| Crystal | Symmetry | System | Method | Remark | Result |
|---|---|---|---|---|---|
| TiO2 | - | La migration by the vacancy mechanism, rutile, on Ti's site, paired with a vacancy of Ti, charge -5 | RPA+ on r2SCAN's orbitals | The guest and the vacancy have formal charges of one sign, so they may repel, and be kept together only by the definition; this method missed its lab check | three-dimensional diffusion barrier 2.22 eV |
| hexagonal AlN | No. 186 | migration of the Zn_Al–v_Al pair, wurtzite, charge state -4 | r²SCAN | The guest and the vacancy have formal charges of one sign, so they may repel, and be kept together only by the definition | barrier to migration along the (0 0 1) plane 2.38 eV; highest saddle-point energy for solute jumps 1.42 eV; upper limit of the migration energy for three-dimensional diffusion 2.72 eV |
| cubic GaP | No. 216 | Ca hopping between interstitial positions, zinc-blende, charge state +2 | r²SCAN | - | three-dimensional migration energy 1.56 eV |